{"formula": "RhSn2", "sg": "I4/mcm", "xc": "LAK", "unit cell volume (Z = 4) [Å³]": 248.0}
{"formula": "NaCl-type caesium iodide", "xc": "GGA-PBEsol", "conventional cell volume (Z = 4) [Å³]": 446.7}
{"formula": "MgHg2Zn2Te5", "sg": "R3m", "xc": "PBE0-1/3", "cell volume (hexagonal axes) [Å³]": 963.1, "number of formula units Z": 3, "volume per atom [Å³]": 32.10}
{"formula": "L12 TiRh₃", "xc": "GGA-PBEsol", "unit cell volume (4 atoms) [Å³]": 54.85}
{"formula": "FeIr2Zn", "sg": "C2/m", "xc": "r²SCAN", "volume of the conventional unit cell (8 atoms) [Å³]": 109.4}
{"formula": "RuIr", "sg": "Pmma", "xc": "GGA-PBEsol", "unit cell volume [Å³]": 54.77, "number of formula units Z": 2}
{"formula": "B2 IrAl", "xc": "GGA-PBE", "cell volume (Z = 1) [Å³]": 27.50, "volume per atom [Å³]": 13.75}
{"formula": "La₂STeH₂", "sg": "P-3m1", "xc": "GGA-PBEsol", "conventional cell volume [Å³]": 117.2, "number of atoms in the cell": 6, "volume per atom [Å³]": 19.54}